First-principles data

AlAg₄Sc₅ (P4/mmm)
functional: r2SCAN meta-GGA
elastic stiffness constant C11: 115 GPa
elastic stiffness constant C12: 71.0 GPa
elastic stiffness constant C13: 76.0 GPa
elastic stiffness constant C33: 113 GPa
elastic stiffness constant C44: 54.9 GPa
elastic stiffness constant C66: 53.8 GPa

Zn₂Pd₂Ba₃ (Immm)
functional: r2SCAN meta-GGA
elastic stiffness constant C44: 16.8 GPa
elastic stiffness constant C55: 11.8 GPa
elastic stiffness constant C66: 14.2 GPa

In₃RuY₄ (P4/mmm)
functional: r2SCAN meta-GGA
elastic stiffness constant C11: 115 GPa
elastic stiffness constant C12: 41.3 GPa
elastic stiffness constant C13: 67.7 GPa
elastic stiffness constant C33: 71.8 GPa
elastic stiffness constant C44: 49.7 GPa
elastic stiffness constant C66: 46.7 GPa

Mo₂VS₄ (C2/c)
functional: r2SCAN meta-GGA
elastic stiffness constant C44: 73.1 GPa
elastic stiffness constant C55: 77.5 GPa
elastic stiffness constant C66: 71.9 GPa
elastic stiffness constant C15: 3.8 GPa
elastic stiffness constant C25: 12.4 GPa
elastic stiffness constant C35: 3.7 GPa

Pt2AgIn2 (P4/mbm)
functional: r2SCAN meta-GGA
elastic stiffness constant C11: 175 GPa
elastic stiffness constant C12: 123 GPa
elastic stiffness constant C13: 126 GPa
elastic stiffness constant C33: 138 GPa
elastic stiffness constant C44: 62.6 GPa
elastic stiffness constant C66: 42.0 GPa

ZnMg₂SrSi (I4mm)
functional: r2SCAN meta-GGA
elastic stiffness constant C11: 98.4 GPa
elastic stiffness constant C12: 20.5 GPa
elastic stiffness constant C13: 26.0 GPa
elastic stiffness constant C33: 97.4 GPa
elastic stiffness constant C44: 42.0 GPa
elastic stiffness constant C66: 38.9 GPa

Sn₂AlSr₂ (Ibam)
functional: r2SCAN meta-GGA
elastic stiffness constant C44: 11.2 GPa
elastic stiffness constant C55: 17.6 GPa
elastic stiffness constant C66: 12.6 GPa

C₁₂H₂₀N₄O₁₂P₄ (P1̄)
functional: r2SCAN+rVV10
elastic stiffness constant C44: 13.8 GPa
elastic stiffness constant C55: 12.8 GPa
elastic stiffness constant C66: 7.8 GPa
elastic stiffness constant C14: -8.6 GPa
elastic stiffness constant C15: 4.5 GPa
elastic stiffness constant C16: 3.3 GPa

NiZnSn (F-43m)
functional: r2SCAN meta-GGA
elastic stiffness constant C11: 158 GPa
elastic stiffness constant C12: 84.1 GPa
elastic stiffness constant C44: 42.5 GPa

Zn₃Sc₄Si (R3̄m)
functional: r2SCAN meta-GGA
elastic stiffness constant C11: 174 GPa
elastic stiffness constant C12: 52.3 GPa
elastic stiffness constant C13: 33.3 GPa
elastic stiffness constant C33: 189 GPa
elastic stiffness constant C44: 41.8 GPa
elastic stiffness constant C14: -25.0 GPa

RuCoP₂ (P2₁/m)
functional: r2SCAN meta-GGA
elastic stiffness constant C44: 111 GPa
elastic stiffness constant C55: 110 GPa
elastic stiffness constant C66: 99.7 GPa
elastic stiffness constant C15: -8.4 GPa
elastic stiffness constant C25: -18.6 GPa
elastic stiffness constant C35: 8.9 GPa

HgAg₂SiS₄ (Pmn2₁)
functional: r2SCAN meta-GGA
elastic stiffness constant C44: 12.8 GPa
elastic stiffness constant C55: 14.8 GPa
elastic stiffness constant C66: 13.4 GPa

Ba₂O₅S (C2/m)
functional: r2SCAN meta-GGA
elastic stiffness constant C46: 3.2 GPa

ZnGa3Al2 (P-1)
functional: r2SCAN meta-GGA
elastic stiffness constant C24: -21.3 GPa
elastic stiffness constant C25: -0.3 GPa
elastic stiffness constant C26: 1.7 GPa
elastic stiffness constant C34: -11.5 GPa
elastic stiffness constant C35: 2.2 GPa
elastic stiffness constant C36: 0.0 GPa

Mg₂C₃ (C2/m)
functional: r2SCAN meta-GGA
elastic stiffness constant C44: 69.2 GPa
elastic stiffness constant C55: 106 GPa
elastic stiffness constant C66: 104 GPa
elastic stiffness constant C15: 1.7 GPa
elastic stiffness constant C25: -16.7 GPa
elastic stiffness constant C35: 93.5 GPa

MgAsSe₃ (R3̄)
functional: r2SCAN+rVV10
elastic stiffness constant C15: 3.3 GPa

Pd₂Ni₂Ti₂HfAs₄ (Pm)
functional: r2SCAN meta-GGA
elastic stiffness constant C46: 0.5 GPa

Y2CoNiAl4 (Amm2)
functional: r2SCAN meta-GGA
elastic stiffness constant C11: 172 GPa
elastic stiffness constant C12: 82.5 GPa
elastic stiffness constant C13: 56.8 GPa
elastic stiffness constant C22: 175 GPa
elastic stiffness constant C23: 65.3 GPa
elastic stiffness constant C33: 131 GPa

OsTmB₄ (Pbam)
functional: r2SCAN meta-GGA
elastic stiffness constant C11: 528 GPa
elastic stiffness constant C12: 122 GPa
elastic stiffness constant C13: 121 GPa
elastic stiffness constant C22: 527 GPa
elastic stiffness constant C23: 122 GPa
elastic stiffness constant C33: 484 GPa

SbP₄O₁₂ (P1̄)
functional: r2SCAN meta-GGA
elastic stiffness constant C45: 12.5 GPa
elastic stiffness constant C46: 7.9 GPa
elastic stiffness constant C56: -1.2 GPa

Ti₅O₈ (P1)
functional: r2SCAN+U
elastic stiffness constant C24: 21.3 GPa
elastic stiffness constant C25: 1.6 GPa
elastic stiffness constant C26: -9.6 GPa
elastic stiffness constant C34: 0.2 GPa
elastic stiffness constant C35: 8.0 GPa
elastic stiffness constant C36: -4.1 GPa

MgScY₂ (P4/mmm)
functional: r2SCAN meta-GGA
elastic stiffness constant C11: 72.2 GPa
elastic stiffness constant C12: 24.0 GPa
elastic stiffness constant C13: 38.7 GPa
elastic stiffness constant C33: 46.5 GPa
elastic stiffness constant C44: 45.2 GPa
elastic stiffness constant C66: 32.3 GPa

CaK₂P₂O₇ (P2₁/c)
functional: r2SCAN meta-GGA
elastic stiffness constant C11: 107 GPa
elastic stiffness constant C12: 30.0 GPa
elastic stiffness constant C13: 30.4 GPa
elastic stiffness constant C22: 90.5 GPa
elastic stiffness constant C23: 19.7 GPa
elastic stiffness constant C33: 83.3 GPa

HfGeS₄ (Cmc2₁)
functional: r2SCAN+rVV10 and r2SCAN
elastic stiffness constant C44: 16.1 GPa
elastic stiffness constant C55: 32.8 GPa
elastic stiffness constant C66: 17.6 GPa

Zn₇Pd₃ (C2/m)
functional: r2SCAN meta-GGA
elastic stiffness constant C11: 200 GPa
elastic stiffness constant C12: 117 GPa
elastic stiffness constant C13: 77.8 GPa
elastic stiffness constant C22: 155 GPa
elastic stiffness constant C23: 130 GPa
elastic stiffness constant C33: 196 GPa

Co₆MgAs₃P (P6̄m2)
functional: r2SCAN meta-GGA
elastic stiffness constant C11: 298 GPa
elastic stiffness constant C12: 109 GPa
elastic stiffness constant C13: 113 GPa
elastic stiffness constant C33: 263 GPa
elastic stiffness constant C44: 79.5 GPa

C₂₈H₂₆Cu₂N₆S₄ (P1̄)
functional: r2SCAN+rVV10
elastic stiffness constant C45: 2.9 GPa
elastic stiffness constant C46: -0.6 GPa
elastic stiffness constant C56: -1.1 GPa

Er₅B₂O₆F₉ (C2/c)
functional: r2SCAN meta-GGA
elastic stiffness constant C44: 78.7 GPa
elastic stiffness constant C55: 57.3 GPa
elastic stiffness constant C66: 65.4 GPa
elastic stiffness constant C15: 18.0 GPa
elastic stiffness constant C25: -10.9 GPa
elastic stiffness constant C35: -5.2 GPa

La₆Ge₂PS₃ (C2/m)
functional: r2SCAN+rVV10
elastic stiffness constant C44: 69.8 GPa
elastic stiffness constant C55: 34.7 GPa
elastic stiffness constant C66: 33.3 GPa
elastic stiffness constant C15: 18.9 GPa
elastic stiffness constant C25: -8.1 GPa
elastic stiffness constant C35: -5.3 GPa

C10H12FeN6O2PdS4 (P-1)
functional: r2SCAN+rVV10
elastic stiffness constant C44: 18.7 GPa
elastic stiffness constant C55: 3.6 GPa
elastic stiffness constant C66: 7.1 GPa
elastic stiffness constant C14: -0.2 GPa
elastic stiffness constant C15: -2.6 GPa
elastic stiffness constant C16: -0.2 GPa

RuCaSi₂ (P2₁/m)
functional: r2SCAN meta-GGA
elastic stiffness constant C44: 65.7 GPa
elastic stiffness constant C55: 44.3 GPa
elastic stiffness constant C66: 65.7 GPa
elastic stiffness constant C15: -5.2 GPa
elastic stiffness constant C25: 12.9 GPa
elastic stiffness constant C35: -9.4 GPa

C11H11CdNO5 (P-1)
functional: r2SCAN+rVV10
elastic stiffness constant C44: 13.9 GPa
elastic stiffness constant C55: 21.8 GPa
elastic stiffness constant C66: 6.5 GPa
elastic stiffness constant C14: 1.3 GPa
elastic stiffness constant C15: -15.4 GPa
elastic stiffness constant C16: -3.6 GPa